{"formula": "ScRh8", "sg": "No. 139", "xc": "r²SCAN", "unscreened plasma energy of free electrons [eV]": 4.33, "least unscreened plasma energy over polarisations [eV]": 3.95, "lowest plasmon [eV]": 9.52, "plasmonic quality −ε1/ε2 at 633 nm": 0.83, "sunlight absorbed by an opaque piece [%]": 23, "daylight through a 10 nm film [%]": 14}
{"formula": "CaB2S3O13", "sg": "No. 11", "xc": "r²SCAN", "elastic constant (C44) [GPa]": 33.0, "elastic constant (C55) [GPa]": 26.9, "elastic constant (C66) [GPa]": 26.0, "elastic constant (C15) [GPa]": 16.4, "elastic constant (C25) [GPa]": 12.4, "elastic constant (C35) [GPa]": 16.5}
{"formula": "ScSbSe3", "sg": "R3m", "case": "electrons", "xc": "r2SCAN with spin–orbit coupling", "remark": "The undoped crystal's own electrons and holes change the coefficient by 10 μV/K or more up to 10¹⁸ per cm³ at 900 K, and the second set's often at heavier doping and lower temperature too. Those values hang on the gap, and on giving electrons and holes the same relaxation time. r2SCAN usually makes a gap too narrow. HSE06 gives these bands a gap of 0.98 eV", "Seebeck coefficient at 300 K (doping 1e+18 per cm³) [μV/K]": -444, "Seebeck coefficient at 300 K (doping 1e+19 per cm³) [μV/K]": -249, "Seebeck coefficient at 300 K (doping 1e+20 per cm³) [μV/K]": -97, "Seebeck coefficient at 300 K (doping 1e+21 per cm³) [μV/K]": -61}
{"formula": "AlSiO3", "sg": "No. 162", "case": "(10-10) facet, 4.1 Å thick layer", "xc": "HSE", "surface ionization energy [eV]": 6.45}
{"formula": "NiAuSn2", "sg": "P-3m1", "xc": "LDA", "formation energy [eV per atom]": -0.28}
{"formula": "PtIrAl2", "sg": "No. 119", "xc": "r2SCAN+rVV10", "volume [Å³ per atom]": 14.1}
{"formula": "NaKPdC2", "sg": "No. 156", "xc": "HSE", "density [g/cm³]": 2.950, "mean distance to the nearest neighbour [Å]": 2.049, "lattice constant a [Å]": 4.879, "lattice constant c [Å]": 5.257, "mean distance from the Na site to its 12 nearest neighbours [Å]": 3.276}
{"formula": "SiSeS", "sg": "No. 65", "xc": "r2SCAN+rVV10", "elastic constant (C44) [GPa]": 4.0, "elastic constant (C55) [GPa]": 6.4, "elastic constant (C66) [GPa]": 12.6}
{"formula": "isokite (CaMg(PO4)F)", "xc": "r²SCAN", "elastic constant (C44) [GPa]": 34.4, "elastic constant (C55) [GPa]": 61.4, "elastic constant (C66) [GPa]": 42.0, "elastic constant (C15) [GPa]": 23.8, "elastic constant (C25) [GPa]": -1.7, "elastic constant (C35) [GPa]": -7.1}
{"formula": "CrTiO3(OH)", "sg": "No. 26", "xc": "r2SCAN+U", "energy above hull [meV/atom]": 15, "density [g/cm³]": 4.04}
{"formula": "Ca4GeSb", "sg": "No. 123", "xc": "r²SCAN", "states at the Fermi level per eV per atom of its element (Ca 3d)": 0.55, "states at the Fermi level per eV per atom of its element (Ge 4s)": 0.008, "states at the Fermi level per eV per atom of its element (Ge 4p)": 0.070, "states at the Fermi level per eV per atom of its element (Sb 5s)": 0.006, "states at the Fermi level per eV per atom of its element (Sb 5p)": 0.021}
{"formula": "Sc2Co5GeB2", "sg": "No. 127", "xc": "r²SCAN", "magnetisation [T]": 0.11, "spin polarisation at Fermi level [%]": 51}
{"formula": "Zr2Ag", "sg": "I4/mmm", "xc": "r2SCANh", "formation energy [eV per atom]": -0.10}
{"formula": "NbMnCoRu", "sg": "No. 216", "xc": "r²SCAN", "plasma frequency [eV]": 2.66, "rms Fermi velocity [×10⁵ m/s]": 3.77, "resistivity times mean free path [×10⁻¹⁶ Ω m²]": 30.0, "spin polarisation of current [%]": 48}
{"formula": "AgHg2GaS2Se2", "sg": "Cm", "xc": "HSE", "calculated band gap [eV]": 0.68}
{"formula": "CaLa2Te4", "sg": "P2/m", "xc": "r2SCAN+rVV10", "distance to the next valence band [eV]": 0.02}